Simulation summary

HfPdGa (P-62m, no. 189) / r2SCAN meta-GGA / electric field gradient Vzz at Hf: 8.22 ×10²¹ V/m² / quadrupole asymmetry parameter for hafnium: 0.73 / size of the Hf NMR quadrupolar coupling CQ: 669 MHz / highest pure quadrupole resonance frequency of hafnium: 135 MHz / electric field gradient Vzz at Ga: -3.23 ×10²¹ V/m² / quadrupole asymmetry parameter for gallium: 0.89
Er3CuSnS7 (P63, no. 173) / r2SCAN meta-GGA / electric field gradient Vzz at Cu: 9.98 ×10²¹ V/m² / quadrupole asymmetry parameter for copper: 0.00 / size of the Cu NMR quadrupolar coupling CQ: 53.1 MHz / highest pure quadrupole resonance frequency of copper: 26.5 MHz / electric field gradient Vzz at Sn: -3.56 ×10²¹ V/m² / quadrupole asymmetry parameter for tin: 0.00
CuZnGaF6 (P-31c) / r2SCAN meta-GGA / electric field gradient Vzz at Cu: 0.37 ×10²¹ V/m² / quadrupole asymmetry parameter for copper: 0.00 / size of the Cu NMR quadrupolar coupling CQ: 1.94 MHz / highest pure quadrupole resonance frequency of copper: 0.972 MHz / electric field gradient Vzz at Zn: 2.32 ×10²¹ V/m² / quadrupole asymmetry parameter for zinc: 0.00
HfPd7Ga2 (I4/mmm, no. 139) / r2SCAN meta-GGA / electric field gradient Vzz at Hf: -3.58 ×10²¹ V/m² / quadrupole asymmetry parameter for hafnium: 0.00 / size of the Hf NMR quadrupolar coupling CQ: 292 MHz / highest pure quadrupole resonance frequency of hafnium: 62.5 MHz / electric field gradient Vzz at Ga: -0.97 ×10²¹ V/m² / quadrupole asymmetry parameter for gallium: 0.00
KLiThSe3 (Cmcm) / r²SCAN+rVV10 / electric field gradient Vzz at K: 0.187 ×10²¹ V/m² / quadrupole asymmetry parameter for potassium: 0.53 / size of the K NMR quadrupolar coupling CQ: 0.272 MHz / highest pure quadrupole resonance frequency of potassium: 0.142 MHz / electric field gradient Vzz at Li: -0.045 ×10²¹ V/m² / quadrupole asymmetry parameter for lithium: 0.56
Ce3Cu3Sb4 (I-43d) / r2SCAN meta-GGA / electric field gradient Vzz at Cu: -0.59 ×10²¹ V/m² / quadrupole asymmetry parameter for copper: 0.11 / size of the Cu NMR quadrupolar coupling CQ: 3.11 MHz / highest pure quadrupole resonance frequency of copper: 1.56 MHz / electric field gradient Vzz at Sb: -18.0 ×10²¹ V/m² / quadrupole asymmetry parameter for antimony: 0.01
Na2CaTiO4 (I-42m, no. 121) / r2SCAN meta-GGA / electric field gradient Vzz at Na: -0.83 ×10²¹ V/m² / quadrupole asymmetry parameter for sodium: 0.00 / size of the Na NMR quadrupolar coupling CQ: 2.08 MHz / highest pure quadrupole resonance frequency of sodium: 1.04 MHz / electric field gradient Vzz at Ca: 4.92 ×10²¹ V/m² / quadrupole asymmetry parameter for calcium: 0.00
KTlSn2F6 (C2/c, no. 15) / r2SCAN meta-GGA / electric field gradient Vzz at Sn: -23.9 ×10²¹ V/m² / quadrupole asymmetry parameter for tin: 0.23